Calculated properties

When B1 ScN is calculated with optB88-vdW, the volume of the unit cell (Z = 4) is 91.42 Å³ and the volume per atom is 11.43 Å³. We ran PBEsol on VSe₂ (vanadium selenide) (Imma) and found that its volume of the unit cell (12 atoms) is 401.4 Å³ and its volume per atom is 33.45 Å³. We ran r2SCAN+U+rVV10 on FrFe₂Cl₆ (francium iron chloride) (C2) and found that its volume of the unit cell is 1183 Å³ and its number of atoms in the cell is 36. We ran r²SCAN on Tl₃TaS₄ (thallium tantalum sulfide) (I4̄3m) and found that its volume of the unit cell is 465.0 Å³ and its number of formula units Z is 2. We ran r²SCAN on SrCoSi₂ (strontium cobalt silicide) (Cmcm) and found that its volume of the unit cell (16 atoms) is 290.1 Å³ and its volume per atom is 18.13 Å³. We ran r²SCAN on Sr3(PO4)2 (P21/c) and found that its volume of the unit cell (26 atoms) is 456.3 Å³. When MgCu2Ga (P4/mmm) is calculated with PBEsol, the volume of the unit cell (Z = 1) is 55.33 Å³. When Heusler YAu₂In is calculated with r²SCAN, the volume of the unit cell (16 atoms) is 335.8 Å³ and the volume per atom is 20.99 Å³. When the Fe-Ni compound Fe₃Ni₅ (P4/mmm) is calculated with r²SCAN, the volume of the unit cell is 87.83 Å³ and the number of atoms in the cell is 8. We ran r²SCAN on Ti₂SiGe (P6̄m2) and found that its volume of the unit cell is 69.99 Å³ and its number of atoms in the cell is 4. We ran r²SCAN on the Ti-Ta-Pd compound Ti₂TaPd₉ (P4/mmm) and found that its volume of the unit cell (12 atoms) is 179.6 Å³. We ran PET-OMAD-S (machine-learned potential) on the V-Mo compound VMo₂ (I4/mmm) and found that its volume of the unit cell (Z = 2) is 86.83 Å³ and its volume per atom is 14.47 Å³. We ran revTPSS on the Sr-Ag compound SrAg (Cmcm) and found that its volume of the unit cell (Z = 4) is 248.3 Å³. When CsBa₂SnS₄Cl (P2₁/c) is calculated with rVV10, the volume of the unit cell (36 atoms) is 1127 Å³ and the volume per atom is 31.30 Å³. When NbV₅C₃ (niobium vanadium carbide) (C2/m) is calculated with r²SCAN, the volume of the unit cell (36 atoms) is 418.0 Å³. When TlCuHgTeSe (Pnma) is calculated with r2SCAN+rVV10, the volume of the unit cell is 531.6 Å³, the number of formula units Z is 4 and the volume per atom is 26.58 Å³.